DFT results

r²SCAN gives tantalum(IV) oxide in Pbca a ratio of bulk modulus to shear modulus of 2.11, a longitudinal elastic wave velocity (v_l) of 5.92 km s⁻¹, a sound velocity v_T (shear mode) of 3.19 km s⁻¹, a Debye velocity of 3.56 km s⁻¹, a T_D of 468 K and a κ_min of 1.3 W m-1 K-1. HSE06 predicts that the (10-17) surface of LaAgTeS in R-3m (ending in Ag over La, from the bulk band edges) has a surface IP of 4.93 eV. HSE06 gives Ag2MoO5 in C2/c a maximum magnitude of the atomic-sphere moment μ(O) of 0.43 μ_B and a maximum magnitude of the atomic-sphere moment μ(Ag) of 0.40 μ_B. r²SCAN shifted to the HSE06 gap predicts that AlSiP3 in Pnma has a zero-frequency electronic refractive index of 3.39, an ε_∞ of 11.5, a real part of the complex refractive index at 589 nm of 3.86, a static electronic birefringence of 0.091, a refractive-index anisotropy at 589 nm of 0.100 and an energy at which direct absorption first reaches 1 per micrometre of 2.30 eV. r²SCAN gives ScAu2Zn3 in P6/mmm a ΔH_f of -0.44 eV/atom. r²SCAN+rVV10 predicts that neptunium-237 Mössbauer spectra of Rb3AcNp2Te6 in C2/m has a Np isomer shift δ (vs. NpAl2) of 25 mm/s. optB88-vdW gives Sn3S2Se2Te2 in P3m1 a volume per atom of 28.3 Å3/atom. r²SCAN with HSE06 band edges predicts that a Mn dopant on a Sn site in ditin(II) oxide sulfate in P-421c (crystallographic site 8e, x/a = 0.01, y/b = 0.16, z/c = 0.13) (remark: further charges may be stable) has a (3+/+) CTL above the VBM of 0.40 eV, a (3+/+) CTL below the CBM of 4.19 eV, a (+/0) CTL above the VBM of 1.28 eV, a (+/0) CTL below the CBM of 3.31 eV, a (0/3-) CTL above the VBM of 3.72 eV and a (0/3-) CTL below the CBM of 0.87 eV. r²SCAN predicts that Ba4Lu3HO7I2 in Cmcm has a D_calc of 6.73 g/cc and a cohesive energy (E_coh) of 5.65 eV/atom. r²SCAN gives Sr3SeO6 in R-3 an elastic shear modulus of 35.6 GPa, a Young's modulus E of 96.8 GPa, a Poisson's coefficient ν of 0.36, a D_calc of 5.25 g/cc, a B of 116 GPa and a universal elastic anisotropy index of 4.0. r²SCAN+rVV10 predicts that NbP2NCl12 in C2/c has an electric field gradient (EFG) V_zz at niobium nuclei of 1.40 ×10²¹ V/m², a Nb quadrupolar asymmetry parameter η_Q of 0.85, an absolute value of the nuclear quadrupole coupling constant of niobium of 10.9 MHz, a max. NQR freq. (Nb) of 1.70 MHz, an electric field gradient (EFG) V_zz at phosphorus nuclei of -4.69 ×10²¹ V/m² and a P quadrupolar asymmetry parameter η_Q of 0.11. PET-OMAD-S (machine-learned potential) predicts that In4GaP2Sb3 in R3m (remark: without LO-TO splitting) has an ω_max(Γ) of 332 1/cm. HSE06 + spin-orbit coupling predicts that n-type conduction in AgBi2CuO2Se2 in P-4m2 has a maximum S²σ/τ at 300 K for abs(S) ≥ 100 μV/K of 2.5 ×10¹⁰ W/(m K² s), a maximum S²σ/τ at 600 K for abs(S) ≥ 100 μV/K of 10 ×10¹⁰ W/(m K² s) and a maximum S²σ/τ at 900 K for abs(S) ≥ 100 μV/K of 26 ×10¹⁰ W/(m K² s). r²SCAN + spin-orbit coupling predicts that n-type conduction in Sr4V2O9 in P-3c1 (remark: The electrons are so heavy that they may hop rather than move in bands, which the calculation assumes) has a thermoelectric power at 600 K and a carrier density of 1e+18 cm⁻³ of -826 μV/K, a thermoelectric power at 600 K and a carrier density of 1e+19 cm⁻³ of -627 μV/K, a thermoelectric power at 600 K and a carrier density of 1e+20 cm⁻³ of -429 μV/K and a thermoelectric power at 600 K and a carrier density of 1e+21 cm⁻³ of -230 μV/K. PBEsol+D3 gives the (100) surface of SrTe2 in I4/mcm (13.8 Å thick film) (remark: doubtful: it includes the strain energy of another functional's geometry) a surface energy of 0.65 J/m². r²SCAN predicts that an excess electron self-trapped as a small polaron in ordered ZnSe0.5S0.5 in P3m1 (remark: no self-trapped carrier was found) has a self-trapping energy of 0.00 eV. r²SCAN+U and HSE06 gives Fe2C2N3H3F5 in C2/c a frequency of the highest polar LO mode of 3442 1/cm. r²SCAN predicts that La4Zn3Sn in R-3m has a net magnetic moment μ of 0.00 μB/atom. r²SCAN+rVV10 predicts that HgP2 in P63/mmc has a shortest P–P bond length of 2.25 Å and a shortest Hg–Hg bond length of 3.26 Å. GGA-PBEsol gives HfNb11 in Immm a volume per atom of 17.7 Å3/atom. r²SCAN+rVV10 gives TlBa2InI6 in R3 a ΔH_f of -1.41 eV/atom. r²SCAN+rVV10 gives Cs2CeCl6 in P-3m1 an electric field gradient (EFG) V_zz at chlorine nuclei of 3.51 ×10²¹ V/m², a Cl quadrupolar asymmetry parameter η_Q of 0.38, an absolute value of the nuclear quadrupole coupling constant of chlorine of 6.92 MHz and a max. NQR freq. (Cl) of 3.55 MHz. r²SCAN gives BaIrO3 in P63/mmc a lightness in the CIE L*a*b* color space of 41, an a* coordinate in CIELAB color space of 4, a CIELAB b* of -9 and a chroma C* of 10. r²SCAN predicts that YCo4Al in P-6m2 has a mean Bader atomic volume of yttrium of 14.7 Å³, a mean Bader atomic volume of cobalt of 15.8 Å³ and a mean Bader atomic volume of aluminum of 7.7 Å³.